{"formula": "tetragonal Mg2Ru2Ge", "sg": "I4/mmm", "xc": "r2SCAN", "unit-cell volume (Z = 2) [Å³]": 156.5}
{"formula": "tetragonal CaLaAsTe", "sg": "P4/mmm", "xc": "r2SCAN+rVV10", "unit-cell volume (4 atoms) [Å³]": 123.0, "volume per atom [Å³]": 30.76}
{"formula": "monoclinic Cs2TeBr4I2", "sg": "C2/m", "xc": "PBEsol", "remark": "doubtful: it relaxed to a cell whose proportions differ from the given one's by over 8%", "unit-cell volume [Å³]": 693.1, "number of formula units Z": 2}
{"formula": "cubic LiBeSb", "sg": "F-43m", "xc": "r2SCAN+rVV10", "unit-cell volume (Z = 4) [Å³]": 201.7}
{"formula": "half-Heusler ScNiSb", "xc": "AM05+U", "unit-cell volume [Å³]": 213.8, "number of atoms in the cell": 12}
{"formula": "LiAlTiO4", "sg": "Imma", "xc": "r2SCAN", "unit-cell volume (28 atoms) [Å³]": 273.0}
{"formula": "trigonal PbOsPAs", "sg": "P3m1", "xc": "PET-OMAD-S (machine-learned potential)", "unit-cell volume (4 atoms) [Å³]": 94.67, "volume per atom [Å³]": 23.67}
{"formula": "orthorhombic CdZnSSe", "sg": "Pmm2", "xc": "PET-MAD-S 1.6 (machine-learned potential)", "unit-cell volume [Å³]": 95.66, "number of atoms in the cell": 4}
{"formula": "orthorhombic NbTaV", "sg": "Imma", "xc": "r2SCAN+D3(BJ)-ATM", "unit-cell volume (12 atoms) [Å³]": 201.6}
{"formula": "Hg3CdTe4", "sg": "Pc", "xc": "LDA", "unit-cell volume [Å³]": 522.3, "number of formula units Z": 2}
{"formula": "YAu2", "sg": "I4/mmm", "xc": "PBEsol", "unit-cell volume (Z = 2) [Å³]": 121.0}
{"formula": "Pd6AgAl", "sg": "P4/mmm", "xc": "r2SCAN", "unit-cell volume [Å³]": 119.8, "number of atoms in the cell": 8}
{"formula": "In5BiSe4", "sg": "Immm", "xc": "PET-OMat-S (machine-learned potential)", "unit-cell volume (20 atoms) [Å³]": 547.5}
{"formula": "monoclinic uranyl metaborate (UB2O6)", "sg": "C2/c", "xc": "r2SCAN+U", "unit-cell volume [Å³]": 471.2, "number of formula units Z": 4, "volume per atom [Å³]": 13.09}
{"formula": "AlB2-type ThNi2", "xc": "PET-OMat-S (machine-learned potential)", "unit-cell volume (Z = 1) [Å³]": 54.74}
{"formula": "InAl2As3", "sg": "P3m1", "xc": "PBEsol", "unit-cell volume (6 atoms) [Å³]": 147.6}